Simulation summary

Compound; Symmetry; Theory; Cell volume [Å³]; Number of atoms in the cell
Ca₂YTe₃; P3̄m1, trigonal; GGA-PBEsol; 178.7; 6